α-Na₂MoO₄ / r²SCAN / static dielectric constant 5.9; vs experiment: static permittivity 4.1 (α, ceramic, at 13.394 GHz, sintered at 660 °C)
Ti₃V₂O₉ (space group C2/c, No. 15) / r2SCAN+U and HSE06 / static dielectric constant 46.3
ordered BaGaTa₀.₅Nb₀.₅O₅ (space group P1̄, No. 2) / r²SCAN / static dielectric constant 31.6
AgCuAl₂Te₄ (space group I4̄2m, No. 121) / SOGGA (remark: doubtful) / static dielectric constant 11.8
NiSO4·H2O (space group C2/c) / r2SCAN+U and HSE06 / static dielectric constant 5.9
WTeSe (space group P6̄m2, No. 187) / r2SCAN and r2SCAN+rVV10 / static dielectric constant 14.0
CaSbO₂Cl (space group P2₁/m, No. 11), -2% biaxial strain in the (001) plane / PBEsol / static dielectric constant 12.0
Mg2Si2As3P (space group C2) / r²SCAN / static dielectric constant 10.7